Simulation summary

1. YBiBr6 in P312, temperature: 300, bands: hse06, carriers: holes, doping: 19: phonons at Γ and the response to a field (r2SCAN) static permittivity, as AMSET was given it 7.9, polar phonon's effective energy 22 meV
2. iron pyrite (FeS2), temperature: 300, carriers: holes, doping: 19: phonons at Γ and the response to a field (r2SCAN+rVV10) static permittivity, as AMSET was given it 18.6, polar phonon's effective energy 54 meV
3. Ge2SbP3 in Pnma, orthorhombic, temperature: 300, bands: hse06, carriers: holes, doping: 19: phonons at Γ and the response to a field (r2SCAN+rVV10) static permittivity, as AMSET was given it 11.4, polar phonon's effective energy 37 meV
4. Li2MgH4 (lithium magnesium hydride) in Fd-3m, cubic, temperature: 600, bands: hse06, carriers: holes, doping: 21: phonons at Γ and the response to a field (r2SCAN) static permittivity, as AMSET was given it 10.4, polar phonon's effective energy 124 meV